Calculations on Ag2Cs2Te4Zr (P4_2/mcm, No. 132) with r²SCAN yield a magnetization M of 0.00 Bohr magnetons per atom.
With r²SCAN+U, we obtain for Ag3V2F14 (C2/m) (remark: the magnetic order is undecided) a magnetization M of 0.05 Bohr magnetons per atom.
Calculations on high-temperature BLaO3 with PBE0 yield a bandgap calculated with the PBE0 hybrid functional of 7.02 eV.
Calculations on Mg2P2Se6 (P2_1/c, No. 14) with r²SCAN+rVV10 yield a ρ of 4.26 g cm⁻³, an energy relative to the most stable decomposition products of 99 meV/atom and an energy of cohesion of 3.32 eV atom⁻¹.
Calculations on BN (P6_3/mmc, No. 194) with PBE+rVV10L yield a total energy per atom referenced to the zinc-blende (B3) structure of 1744 meV/atom.
With linear response in PBEsol, we obtain for As2BrSiY4 (I4/mmm, No. 139) a dimensionless e-ph coupling constant of 0.20.
With r²SCAN, we obtain for NaSb (P4/mmm) a smallest principal value of ħω_p of 2.87 eV, a solar absorptivity of a planar surface of 28 %, a plasmonic quality factor −ε1/ε2 at 555 nm of 9.30, a reflectance at 555 nm of 70 % and a reflectance difference between polarizations at 555 nm of 77 points.
Calculations on BiS2Tl (R-3m, No. 166) with r²SCAN+rVV10 yield a shear modulus of 25 GPa and a Young's modulus (Y) of 64 GPa.